[PBEsol] Cs2La4Y2Ge5Se7 in P1: volume of the conventional unit cell = 610.4 Å³, number of formula units Z = 1
[r2SCAN+rVV10] Rb3PrEr2S6 in C2/m: volume of the conventional unit cell = 657.6 Å³, number of atoms in the cell = 24
[SevenNet-l3i5 (machine-learned potential)] Ag2MnSnSe4 in I-42m: volume of the conventional unit cell = 443.5 Å³, number of atoms in the cell = 16
[HSEsol] Ru3Zn2Si in P2/m: volume of the conventional unit cell (Z = 1) = 76.21 Å³